compound & space group & case & functional & remark & result \\
\hline
Heusler SnTiRu$_2$ & Fm$\bar{3}$m, cubic & hole-type charge carriers & r2SCAN+SOC & The undoped crystal's own electrons and holes change the coefficient by 10 μV/K or more up to 10¹⁹ per cm³ at 300 K, up to 10¹⁹ at 600 K and up to 10²⁰ at 900 K, and the second set's often at heavier doping and lower temperature too. Those values hang on the gap, and on giving electrons and holes the same relaxation time. HSE06 gives these bands a gap of 0.66 eV & max. power factor/τ (Seebeck magnitude ≥ 100 μV/K, T = 900 K) 23 ×10¹⁰ W/(m K² s) \\
orthorhombic Au$_5$Ta & Amm2, orthorhombic & - & HSE06 & - & electronic density of states near the Fermi level (within about 0.4 eV) 0.303 states/eV per atom \\
orthorhombic WMg$_3$N$_4$ & Pmn2$_1$, orthorhombic & Pr incorporated on the Mg sublattice, Wyckoff position 2a at (0, 0.16, 0), chemical potentials most favourable to the defect & r2SCAN with HSE06 band edges & - & defect formation energy of the +1 charge state for E$_F$ at the valence band edge -1.67 eV; defect formation energy of the 0 charge state for E$_F$ at the valence band edge 2.08 eV; defect formation energy of the -1 charge state for E$_F$ at the valence band edge 6.36 eV \\
orthorhombic Rh$_2$Ta(001) & Pnma, orthorhombic & film thickness 8.2 Å & HSE06 & - & WF 4.2 eV \\
orthorhombic TiMoHf$_2$O$_8$ & C222, orthorhombic & - & PBEsol & - & atomic volume 13 Å3/atom \\
trigonal Cr$_2$Ga$_4$O$_9$ & P$\bar{3}$c1, trigonal & absolute temperature 300 K & r2SCAN+U & - & a-axis lattice thermal conductivity of a single 100 nm grain 7.5 W m⁻¹ K⁻¹; κ$_L$ ∥ b (within one 100 nm grain) 7.5 W m⁻¹ K⁻¹; c-axis κ$_{ph}$ within one 100 nm crystallite 6.6 W m⁻¹ K⁻¹ \\
amorphous 70.1HfO$_2$–29.9La$_2$O$_3$ (mol%) & - & - & r2SCAN+rVV10 & a learned potential made the glass & isochoric specific heat capacity from harmonic phonons at 500 K 0.335 J g⁻¹ K⁻¹; isochoric specific heat capacity from harmonic phonons at 600 K 0.344 J g⁻¹ K⁻¹ \\
rhombohedral Ga$_2$Sr$_3$O$_6$ & R$\bar{3}$, rhombohedral & - & evGW0 from r2SCAN & - & minimum direct band gap (evGW0) 5.60 eV \\
hexagonal Ga$_7$Pt$_{12}$Ba$_2$ & P$\bar{6}$, hexagonal & - & r2SCAN & - & Bader partial charge averaged over Ba sites 1.30 e; Bader partial charge averaged over Pt sites -0.66 e; Bader partial charge averaged over Ga sites 0.76 e \\
amorphous 91.9SiO$_2$–8.1Al$_2$O$_3$ (mol%) & - & - & r2SCAN+rVV10 & a learned potential made the glass & isochoric specific heat capacity from harmonic phonons at 100 K 0.261 J g⁻¹ K⁻¹; isochoric specific heat capacity from harmonic phonons at 150 K 0.413 J g⁻¹ K⁻¹; isochoric specific heat capacity from harmonic phonons at 200 K 0.542 J g⁻¹ K⁻¹; isochoric specific heat capacity from harmonic phonons at 250 K 0.650 J g⁻¹ K⁻¹; isochoric specific heat capacity from harmonic phonons at room temperature 0.741 J g⁻¹ K⁻¹; isochoric specific heat capacity from harmonic phonons at 400 K 0.881 J g⁻¹ K⁻¹ \\
LiCoF6 & P-1 & - & r2SCAN+U & - & atomic volume 11 Å3/atom \\
orthorhombic SrSnO3 & Pnma & (001) surface, ending in 2 O over O & r2SCAN & - & perpendicular relaxation of the outermost oxygen atoms away from the slab's central plane -0.23 Å \\
tetragonal BiCu$_2$La$_5$ & I4/mcm, tetragonal & - & r2SCAN & - & intraband plasma frequency 2.15 eV; Fermi velocity v$_F$ (rms) 2.47 ×10⁵ m/s; product of resistivity and mean free path 28.0 ×10⁻¹⁶ Ω m²; smallest principal plasma frequency 2.12 eV; maximum plasma frequency 2.16 eV; figure of merit ρλ along the optimal transport axis 27.9 ×10⁻¹⁶ Ω m² \\
rock-salt InAs & Fm-3m & - & r2SCAN & - & R(450 nm) 66 %; R(550 nm) 59 %; R(633 nm) 51 %; R(650 nm) 50 % \\
orthorhombic Ag$_3$GeF$_6$ & Pnnm, orthorhombic & - & r2SCAN & - & Bader partial charge averaged over Ag sites 0.57 e; Bader partial charge averaged over Ge sites 2.77 e; Bader partial charge averaged over F sites -0.75 e \\
Tb3Si2S8I & C2/c & at 300 K & r2SCAN & - & cubic anharmonic force as a percentage of the harmonic force at classical thermal displacements 16; four-phonon percentage of the total scattering rate of heat-carrying phonons 14; Wigner coherence term as a percentage of total κ$_L$ 30 \\
tetragonal HfSiS(001)/cubic NbO(110) & - & - & r2SCAN+rVV10 & - & ideal work of separation (W$_{sep}$) 1.11 J m-2; shortest nearest-neighbour distance across the interface 2.47 Å; contact potential difference (CPD) 2.22 eV \\
triclinic CaFe(NO)(CN)$_5$·4H$_2$O & P$\bar{1}$, triclinic & - & r2SCAN+rVV10 & - & band gap pressure coefficient 24.6 meV/GPa; calculated hydrostatic deformation potential of the gap (dE_g/dlnV) -0.46 eV; calculated volume deformation potential of the minimum direct band gap -0.48 eV; bulk modulus (K) 18.9 GPa \\
M-TaYO$_4$ & C2/c, monoclinic & Co incorporated on the Ta sublattice & HSE06 & - & transition level ε(−/2−) measured from the VBM 1.81 eV; transition level ε(−/2−) measured down from the CBM 3.91 eV; transition level ε(2−/3−) measured from the VBM 3.20 eV; transition level ε(2−/3−) measured down from the CBM 2.51 eV \\
Sr2Y2Ge2O & I4/mmm & - & r2SCAN & metallic, and in good metals electrons carry most of the heat & B/G ratio 1.36; longitudinal sound velocity v$_L$ 4.98 km s⁻¹; S-wave velocity V$_S$ 3.04 km s⁻¹; average elastic wave velocity v$_m$ 3.35 km s⁻¹; Debye temperature θ$_D$ 339 K; lower limit of lattice thermal conductivity 0.71 W m⁻¹ K⁻¹ \\
triclinic Mo$_4$CoK$_4$O$_{15}$ & P$\bar{1}$, triclinic & - & r2SCAN+U & - & band gap pressure coefficient -39.5 meV/GPa; calculated hydrostatic deformation potential of the gap (dE_g/dlnV) 1.61 eV; calculated volume deformation potential of the minimum direct band gap 1.57 eV; logarithmic derivative of the magnetic moment with respect to volume 0.00; bulk modulus (K) 40.7 GPa \\
monoclinic C$_4$H$_{14}$O$_6$P$_2$Sn & P2$_1$/c, monoclinic & - & r2SCAN+rVV10 & - & compression modulus 13 GPa \\
monoclinic SnCa$_4$Se$_5$ & C2/m, monoclinic & - & r2SCAN+rVV10 & - & band gap pressure coefficient -78.7 meV/GPa; calculated hydrostatic deformation potential of the gap (dE_g/dlnV) 4.25 eV; calculated volume deformation potential of the minimum direct band gap 4.11 eV; bulk modulus (K) 54.0 GPa \\
trigonal GaSiPS & P3m1, trigonal & - & r2SCAN+rVV10 & - & EFG V$_{zz}$ (Ga) -8.73 ×10²¹ V/m²; asymmetry parameter of the electric field gradient at Ga 0.00; Ga quadrupolar coupling constant C$_Q$ (absolute value) 36.1 MHz; highest-frequency Ga NQR line 18.0 MHz; EFG V$_{zz}$ (Si) -1.91 ×10²¹ V/m²; asymmetry parameter of the electric field gradient at Si 0.00 \\
monoclinic Mn$_4$Ca$_5$O$_9$ & Cm, monoclinic & - & r2SCAN+U & - & 11 component of the elastic stiffness tensor in Voigt notation 228 GPa; 12 component of the elastic stiffness tensor in Voigt notation 88.3 GPa; 13 component of the elastic stiffness tensor in Voigt notation 74.8 GPa; 22 component of the elastic stiffness tensor in Voigt notation 226 GPa; 23 component of the elastic stiffness tensor in Voigt notation 82.5 GPa; 33 component of the elastic stiffness tensor in Voigt notation 238 GPa \\
monoclinic Ir$_2$Co$_5$ & C2/m, monoclinic & - & r2SCAN & - & mean Bader basin volume V$_{Bader}$ of Co 10.3 Å³; mean Bader basin volume V$_{Bader}$ of Ir 16.9 Å³ \\
rhombohedral Hg$_4$Li$_3$RbBr$_{12}$ & R32, rhombohedral & - & r2SCAN+rVV10 & - & formation energy from the elements -1.0 eV atom⁻¹ \\
trigonal Bi$_2$Mg$_2$Ba & P$\bar{3}$m1, trigonal & - & HSE06+SOC & - & thermopower of the undoped material at room temperature assuming DOS-proportional scattering -563 uV/K \\
Ga2Al2NSb3 & Cm & - & SCAN+rVV10 & - & electronic density of states near the Fermi level (within about 0.2 eV) 0.143 states/eV per atom \\
tetragonal NiTiBaAs$_2$(100) & I$\bar{4}$m2, tetragonal & film thickness 6.0 Å & vdW-DF-cx & - & largest atomic spin magnetic moment 0.888 μB \\
HfTiCr4 & Pmma & 2 + 2 superlattice & PBEsol & - & electronic density of states near the Fermi level (within about 0.4 eV) 0.699 states/eV per atom; Voigt–Reuss–Hill shear modulus 72.50 GPa; Young's modulus (Voigt–Reuss–Hill average) 194.9 GPa; Poisson's ratio ν$_H$ in the Hill approximation 0.344; v$_L$ (polycrystal) 5.890 km s⁻¹; aggregate shear-wave velocity V$_S$ 2.870 km s⁻¹ \\
tetragonal Ga$_8$ZnSc$_2$ & P4/mmm, tetragonal & - & r2SCAN & - & Bader partial charge averaged over Sc sites 1.43 e; Bader partial charge averaged over Zn sites -0.06 e; Bader partial charge averaged over Ga sites -0.35 e \\